* NaCr3O8 in C2/m: r2SCAN+U phonon contribution to the entropy (T = 50 K) 17 J/(mol K), phonon contribution to the entropy (T = 100 K) 59 J/(mol K), phonon contribution to the entropy (T = 200 K) 151 J/(mol K), phonon contribution to the entropy (T = 298 K) 228 J/(mol K), phonon contribution to the entropy (T = 600 K) 400 J/(mol K), phonon contribution to the entropy (T = 1000 K) 541 J/(mol K)
* B19 VPt in Pmma: r2SCAN phonon contribution to the entropy (T = 50 K) 4.8 J/(mol K), phonon contribution to the entropy (T = 100 K) 19.2 J/(mol K), phonon contribution to the entropy (T = 200 K) 45.2 J/(mol K), phonon contribution to the entropy (T = 298 K) 63.4 J/(mol K), phonon contribution to the entropy (T = 600 K) 97.0 J/(mol K), phonon contribution to the entropy (T = 1000 K) 122.2 J/(mol K)
* NdZnPO in R-3m: r2SCAN phonon contribution to the entropy (T = 50 K) 9.2 J/(mol K), phonon contribution to the entropy (T = 100 K) 32.8 J/(mol K), phonon contribution to the entropy (T = 200 K) 77.2 J/(mol K), phonon contribution to the entropy (T = 298 K) 110.4 J/(mol K), phonon contribution to the entropy (T = 600 K) 175.6 J/(mol K), phonon contribution to the entropy (T = 1000 K) 225.2 J/(mol K)
* La2Ag2O2TeSe in P4mm: r2SCAN phonon contribution to the entropy (T = 50 K) 49.6 J/(mol K), phonon contribution to the entropy (T = 100 K) 123.2 J/(mol K), phonon contribution to the entropy (T = 200 K) 230.4 J/(mol K), phonon contribution to the entropy (T = 298 K) 301.6 J/(mol K), phonon contribution to the entropy (T = 600 K) 435.2 J/(mol K), phonon contribution to the entropy (T = 1000 K) 536.0 J/(mol K)
* antifluorite Rb2S: r2SCAN+rVV10 phonon contribution to the entropy (T = 50 K) 27.6 J/(mol K), phonon contribution to the entropy (T = 100 K) 64.2 J/(mol K), phonon contribution to the entropy (T = 200 K) 110.7 J/(mol K), phonon contribution to the entropy (T = 298 K) 139.5 J/(mol K), phonon contribution to the entropy (T = 600 K) 191.4 J/(mol K), phonon contribution to the entropy (T = 1000 K) 229.2 J/(mol K) [measured: standard entropy = 32 cal/(mol K) (298 K)]
* Sr2CrPaS6 in P21/c: r2SCAN phonon contribution to the entropy (T = 50 K) 33 J/(mol K), phonon contribution to the entropy (T = 100 K) 106 J/(mol K), phonon contribution to the entropy (T = 200 K) 232 J/(mol K), phonon contribution to the entropy (T = 298 K) 320 J/(mol K), phonon contribution to the entropy (T = 600 K) 487 J/(mol K), phonon contribution to the entropy (T = 1000 K) 613 J/(mol K)
* BaMg2BiSb in P3m1: r2SCAN+rVV10 phonon contribution to the entropy (T = 50 K) 33.0 J/(mol K), phonon contribution to the entropy (T = 100 K) 83.5 J/(mol K), phonon contribution to the entropy (T = 200 K) 155.5 J/(mol K), phonon contribution to the entropy (T = 298 K) 202.0 J/(mol K), phonon contribution to the entropy (T = 600 K) 287.0 J/(mol K), phonon contribution to the entropy (T = 1000 K) 350.5 J/(mol K)
* LiSO3Cl in C2/m: r2SCAN+rVV10 phonon contribution to the entropy (T = 50 K) 22.2 J/(mol K), phonon contribution to the entropy (T = 100 K) 50.4 J/(mol K), phonon contribution to the entropy (T = 200 K) 97.2 J/(mol K), phonon contribution to the entropy (T = 298 K) 135.0 J/(mol K), phonon contribution to the entropy (T = 600 K) 217.2 J/(mol K), phonon contribution to the entropy (T = 1000 K) 287.4 J/(mol K)
* RbNa(NH2)2 in Pnma: r2SCAN+rVV10 phonon contribution to the entropy (T = 50 K) 19.2 J/(mol K), phonon contribution to the entropy (T = 100 K) 53.6 J/(mol K), phonon contribution to the entropy (T = 200 K) 113.6 J/(mol K), phonon contribution to the entropy (T = 298 K) 160.0 J/(mol K), phonon contribution to the entropy (T = 600 K) 256.0 J/(mol K), phonon contribution to the entropy (T = 1000 K) 335.2 J/(mol K)
* black dioptase (CuSiO3): r2SCAN phonon contribution to the entropy (T = 50 K) 5.0 J/(mol K), phonon contribution to the entropy (T = 100 K) 19.5 J/(mol K), phonon contribution to the entropy (T = 200 K) 51.5 J/(mol K), phonon contribution to the entropy (T = 298 K) 80.5 J/(mol K), phonon contribution to the entropy (T = 600 K) 148.0 J/(mol K), phonon contribution to the entropy (T = 1000 K) 206.5 J/(mol K)
* BaGe4O9 in P321: r2SCAN phonon contribution to the entropy (T = 50 K) 21 J/(mol K), phonon contribution to the entropy (T = 100 K) 71 J/(mol K), phonon contribution to the entropy (T = 200 K) 175 J/(mol K), phonon contribution to the entropy (T = 298 K) 265 J/(mol K), phonon contribution to the entropy (T = 600 K) 465 J/(mol K), phonon contribution to the entropy (T = 1000 K) 631 J/(mol K)
* C8H10N4O2 in P21/c: r2SCAN+rVV10 phonon contribution to the entropy (T = 50 K) 22 J/(mol K), phonon contribution to the entropy (T = 100 K) 62 J/(mol K), phonon contribution to the entropy (T = 200 K) 144 J/(mol K), phonon contribution to the entropy (T = 298 K) 218 J/(mol K), phonon contribution to the entropy (T = 600 K) 425 J/(mol K), phonon contribution to the entropy (T = 1000 K) 638 J/(mol K)
* Na2GeO3 in Cmc21: r2SCAN phonon contribution to the entropy (T = 50 K) 7.8 J/(mol K), phonon contribution to the entropy (T = 100 K) 31.8 J/(mol K), phonon contribution to the entropy (T = 200 K) 85.2 J/(mol K), phonon contribution to the entropy (T = 298 K) 127.8 J/(mol K), phonon contribution to the entropy (T = 600 K) 219.0 J/(mol K), phonon contribution to the entropy (T = 1000 K) 291.6 J/(mol K)
* Ba3Mn2S6 in I4/mmm: r2SCAN+rVV10 phonon contribution to the entropy (T = 50 K) 44 J/(mol K), phonon contribution to the entropy (T = 100 K) 136 J/(mol K), phonon contribution to the entropy (T = 200 K) 285 J/(mol K), phonon contribution to the entropy (T = 298 K) 385 J/(mol K), phonon contribution to the entropy (T = 600 K) 571 J/(mol K), phonon contribution to the entropy (T = 1000 K) 711 J/(mol K)
* LuTiO3Cl in C2/m: r2SCAN phonon contribution to the entropy (T = 50 K) 10.8 J/(mol K), phonon contribution to the entropy (T = 100 K) 36.6 J/(mol K), phonon contribution to the entropy (T = 200 K) 89.4 J/(mol K), phonon contribution to the entropy (T = 298 K) 132.6 J/(mol K), phonon contribution to the entropy (T = 600 K) 224.4 J/(mol K), phonon contribution to the entropy (T = 1000 K) 297.6 J/(mol K)
* YPtGe in Pnma: r2SCAN phonon contribution to the entropy (T = 50 K) 14.4 J/(mol K), phonon contribution to the entropy (T = 100 K) 44.1 J/(mol K), phonon contribution to the entropy (T = 200 K) 87.6 J/(mol K), phonon contribution to the entropy (T = 298 K) 115.8 J/(mol K), phonon contribution to the entropy (T = 600 K) 167.1 J/(mol K), phonon contribution to the entropy (T = 1000 K) 204.9 J/(mol K)